Simulation summary

r2SCAN meta-GGA predicts that the Cs3SI (130) surface (space group Cmcm) has a surface IP of 3.20 eV.

r2SCAN meta-GGA predicts that the (001) face of bismuth magnesium sulfide (Bi2MgS4) (space group C2/m) (S termination above Bi, from the bulk band edges) has a surface IP of 5.47 eV.

r2SCAN meta-GGA gives the CsRb2SiF7 (210) surface (space group P4/mbm) (CsF (out of CsSiF) termination above 2 F, Rb, F, Rb, Si (out of CsSiF), F and F, from the bulk band edges) a surface IP of 5.77 eV.

HSE06 hybrid DFT gives the (010) face of gadolinium phosphide (GdP5) (space group P2_1/m) (half a plane of GdP termination above P, from the bulk band edges) a surface IP of 4.95 eV.

HSE06 hybrid DFT predicts that the germanium monotelluride (001) surface (space group Pnma) (Ge termination above 2 Te, from the bulk band edges) has a surface IP of 4.43 eV.

HSE06 hybrid DFT gives the (101) face of silver copper indium selenide (AgCuIn2Se4) (space group I-4) (Se termination above In, Se and In, from the bulk band edges) a surface IP of 5.82 eV.

r²SCAN+rVV10 gives the copper antimony ditelluride (001) surface (space group Pnma) a surface IP of 4.98 eV.

r2SCAN meta-GGA gives the (100) face of urusovite (CuAlO(AsO4)) (Cu termination above O, from the bulk band edges) a surface IP of 7.79 eV.

r²SCAN+rVV10 predicts that the (100) face of cesium aluminum phosphide (Cs3AlP2) (space group P2_1/c) (Cs termination above Cs, from the bulk band edges) (remark: The ionisation energy lies outside the usual range, so it may be wrong) has a surface IP of 2.03 eV.

HSE06 hybrid DFT predicts that the (110) surface of CsSbO2 (space group C2/c) (ending in Cs over O, from the bulk band edges) has a surface IP of 3.64 eV.

r2SCAN meta-GGA gives the BaMgCdBiSb (201) surface (space group P2/m) a surface IP of 3.86 eV.

HSE06 hybrid DFT predicts that a (100)-cut slab of Ba2CdB2O6 (roughly 8 Å in thickness, outermost Ba sites occupied by Ca) has an IP of 6.34 eV.

r2SCAN meta-GGA predicts that the (10-12) face of calcium magnesium arsenide (CaMg2As2) (space group P-3m1) (half a plane of Ca termination above Mg, from the bulk band edges) has a surface IP of 3.56 eV.

r²SCAN+U gives the KFe3(SeO4)2(OH)6 (01-12) surface (space group R-3m) (2 O termination above 2 H, from the bulk band edges) a surface IP of 6.96 eV.